DFT results

We ran r2SCAN+rVV10 on HgCdS2 (mercury cadmium sulfide) (P3m1, no. 156) and found that its formation energy per atom is -0.49 eV/atom.
When ScTaP2 (R-3m) is calculated with r2SCAN+SOC, the formation energy per atom is -1.17 eV/atom.
When AuBTe2 (I-42d, no. 122) is calculated with HSE06+D3, the formation energy per atom is 0.20 eV/atom.
When Ag2CoGe2Te5 (P2_1/c, no. 14) is calculated with r2SCAN+rVV10, the formation energy per atom is -0.06 eV/atom.
When Mn3Co intermetallic (Pm-3m, no. 221) is calculated with r2SCAN meta-GGA (remark: doubtful), the formation energy per atom is 0.45 eV/atom.
When Cs2CeSc2Se6 (cesium cerium scandium selenide) (C2/m, no. 12) is calculated with r2SCAN+rVV10, the formation energy per atom is -1.87 eV/atom.
We ran r2SCAN+rVV10 on KAuS (Cmcm) and found that its formation energy per atom is -0.84 eV/atom.
We ran r2SCAN meta-GGA on V2CGe (P63/mmc) and found that its formation energy per atom is -0.57 eV/atom.
When Ba7Ir2O12 (R32) is calculated with r2SCAN meta-GGA, the formation energy per atom is -2.30 eV/atom.
Measurements on Li2Te (Fm-3m) find a formation enthalpy of -355.64 kJ/mol (298.15 K). We ran BEEF-vdW, with its ensemble's spread on antifluorite lithium telluride (Fm-3m, no. 225) and found that its formation energy per atom is -1.05 eV/atom.
We ran DFT (PBEsol) on VRh3 intermetallic (P6_3/mmc, no. 194) and found that its formation energy per atom is -0.41 eV/atom.
When Nb4GaSiC2 (P-6m2) is calculated with r2SCAN meta-GGA, the formation energy per atom is -0.60 eV/atom.
We ran r2SCAN+rVV10 on Y2MoO5(O2) (P2_1, no. 4) and found that its formation energy per atom is -2.86 eV/atom.
When GaCmI (P-3m1, no. 164) is calculated with r2SCAN+rVV10, the formation energy per atom is -1.10 eV/atom.
We ran r2SCAN+rVV10 on CdAsBr (P2_1/m, no. 11) and found that its formation energy per atom is -0.51 eV/atom.
We ran r2SCAN+U on MnPd3O6 (manganese palladium oxide) (Cmmm, no. 65) and found that its formation energy per atom is -0.97 eV/atom.